When TlHgZrF$_7$ (Cmcm) is calculated with r2SCAN, the mean Bader charge (Tl) is 0.93 e, the mean Bader charge (Hg) is 1.41 e, the mean Bader charge (Zr) is 2.88 e and the mean Bader charge (F) is -0.74 e.
We ran r2SCAN on K$_2$CeSi$_6$O$_{15}$ (C2/c) and found that its bulk modulus is 46 GPa.
We ran r2SCAN+rVV10 on YBr$_3$ (yttrium bromide) (R$\bar{3}$) and found that its rms displacement along one axis at 298 K (Y) is 0.160 Å and its rms displacement along one axis at 298 K (Br) is 0.181 Å.
When fluorine diffusion via vacancies in rock-salt cesium fluoride (q=+1) is calculated with RPA+ on HSE06's orbitals, the migration barrier (one hop, over the shortest distance, 4.25 Å) is 0.53 eV.
We ran r2SCAN+rVV10 on delta-cesium lead triiodide (Pnma) and found that its shear modulus is 7.8 GPa, its Young's modulus is 20.1 GPa, its Poisson ratio is 0.29, its density is 5.39 g/cm³, its hydrostatic bulk modulus is 15.9 GPa and its universal anisotropy index is 0.59. In experiments on it, the bulk modulus is 27.7 GPa (orthorhombic Pnma, 298 K, synchrotron XRD).
When TbScGe (I4/mmm) is calculated with r2SCAN, the resistivity times mean free path along worst axis is 63.9 ×10⁻¹⁶ Ω m² and the spin polarisation of current is 53 %.
We ran r2SCAN+U on Co$_7$O$_2$(AsO$_6$)(AsO$_4$) (Imma) and found that its mean Bader basin volume (Co) is 9.7 Å³, its mean Bader basin volume (As) is 6.8 Å³ and its mean Bader basin volume (O) is 11.9 Å³.
We ran HSE06+D3 on C$_{16}$H$_{11}$N$_3$ (P$\bar{1}$) (2 GPa) and found that its longest distance from H to its first shell of neighbours is 1.083 Å and its change in volume is -11.56 %.